We ran r2SCAN, quasi-harmonic to first order, at constant pressure, with the electrons' part, if any on TiNb7N12 in Pm and found that its r2SCAN isobaric heat capacity at 300 K is 364 J/(mol K). When Y6AlTe3Se2 in C2/m is calculated with r2SCAN+rVV10, the ΔE_hull is 49 meV/atom, the cohesive energy (E_coh) is 5.10 eV/atom, the DOS at EF is 0.45 per eV per atom, the bare electronic specific heat coefficient γ is 12.7 mJ/(mol K²), the crystallographic density Dx is 5.65 g/cm^3 and the ΔHf (incl. SOC) is -1.537 eV/atom. When LaMgNi2 in Pnma, no. 62 is calculated with r2SCAN meta-GGA, the ΔE_hull is 35 meV/atom, the cohesive energy (E_coh) is 3.94 eV/atom, the DOS at EF is 0.65 per eV per atom, the bare electronic specific heat coefficient γ is 6.08 mJ/(mol K²) and the crystallographic density Dx is 5.98 g/cm^3. When ZrRuTe in F-43m is calculated with r2SCAN meta-GGA, the 50 K vibrational entropy is 6.9 J/(mol K), the 100 K vibrational entropy is 29.1 J/(mol K), the 200 K vibrational entropy is 69.3 J/(mol K), the 298 K vibrational entropy is 96.6 J/(mol K), the 600 K vibrational entropy is 147.3 J/(mol K) and the 1000 K vibrational entropy is 185.1 J/(mol K). We ran r2SCAN meta-GGA on Ag9Au2Sn in P4/mmm, no. 123 and found that its ΔE_hull is 24 meV/atom, its cohesive energy (E_coh) is 3.02 eV/atom, its DOS at EF is 0.28 per eV per atom, its bare electronic specific heat coefficient γ is 7.8 mJ/(mol K²), its crystallographic density Dx is 11.52 g/cm^3 and its ΔHf (incl. SOC) is -0.019 eV/atom. When Cu3Sn in P63/mmc, no. 194 is calculated with r2SCAN meta-GGA, the specific heat (300 K) is 0.326 J/(g K) and the molar electronic heat capacity Ce is 0.8 J/(mol K). We ran GGA-PBEsol on Ca3STe2 in P-3m1, no. 164 and found that its S at 298.15 K is 219.90 J/(mol K). When Mg2Ir3PtSn4 in P-4m2, no. 115 is calculated with r2SCAN meta-GGA, the ΔE_hull is 258 meV/atom, the cohesive energy (E_coh) is 4.56 eV/atom, the DOS at EF is 0.41 per eV per atom, the bare electronic specific heat coefficient γ is 9.8 mJ/(mol K²), the crystallographic density Dx is 10.54 g/cm^3 and the ΔHf (incl. SOC) is -0.184 eV/atom. We ran r2SCAN meta-GGA on ScHf5Zr3 in P63/mcm, no. 193 and found that its ΔE_hull is 17 meV/atom, its cohesive energy (E_coh) is 5.88 eV/atom, its DOS at EF is 0.55 per eV per atom, its bare electronic specific heat coefficient γ is 11.61 mJ/(mol K²), its crystallographic density Dx is 9.97 g/cm^3 and its ΔHf (incl. SOC) is -0.001 eV/atom. We ran r2SCAN meta-GGA on TiCuGeSi in P4/nmm, no. 129 and found that its ΔE_hull is 54 meV/atom, its cohesive energy (E_coh) is 4.65 eV/atom, its DOS at EF is 0.51 per eV per atom, its bare electronic specific heat coefficient γ is 4.80 mJ/(mol K²) and its crystallographic density Dx is 6.16 g/cm^3. We ran r2SCAN meta-GGA on Ti2PdPt2 in P4/mbm, no. 127 and found that its ΔE_hull is 67 meV/atom, its cohesive energy (E_coh) is 5.82 eV/atom, its DOS at EF is 0.49 per eV per atom, its bare electronic specific heat coefficient γ is 5.75 mJ/(mol K²), its crystallographic density Dx is 12.31 g/cm^3 and its ΔHf (incl. SOC) is -0.845 eV/atom. We ran r2SCAN meta-GGA on amorphous Fe0.72Co0.15B0.13 (remark: a learned potential made the glass) and found that its vibrational entropy at 300 K is 3.19 k_B per atom and its zero-point vibrational energy is 44.7 meV/atom. When Nb3Mn3Ge2Si in P-62m, no. 189 is calculated with r2SCAN meta-GGA, the ΔE_hull is 0.0 meV/atom, the cohesive energy (E_coh) is 5.09 eV/atom, the DOS at EF is 0.50 per eV per atom, the bare electronic specific heat coefficient γ is 10.71 mJ/(mol K²) and the crystallographic density Dx is 7.55 g/cm^3. We ran r2SCAN meta-GGA on Ti2V3Co in R-3m, no. 166 and found that its ΔE_hull is 19 meV/atom, its cohesive energy (E_coh) is 4.81 eV/atom, its DOS at EF is 0.49 per eV per atom, its bare electronic specific heat coefficient γ is 6.96 mJ/(mol K²) and its crystallographic density Dx is 6.07 g/cm^3. We ran PBEsol+DMFT on Ta2Co in I4/mcm, no. 140 (uniaxially strained by +1.5% along [110]) and found that its Sommerfeld coefficient γ is 6.060 mJ/(mol K²). We ran r2SCAN meta-GGA on SrMg2PtIn in I4mm and found that its ΔE_hull is 81 meV/atom, its cohesive energy (E_coh) is 3.25 eV/atom, its DOS at EF is 0.52 per eV per atom, its bare electronic specific heat coefficient γ is 6.20 mJ/(mol K²), its crystallographic density Dx is 5.99 g/cm^3 and its ΔHf (incl. SOC) is -0.577 eV/atom.